DFT results

According to HSE06, trigonal Br6 Ir1 K1 Li1 (space group P-31c, No. 163) has a calculated minimum vertical gap between the valence and conduction bands of 1.04 eV.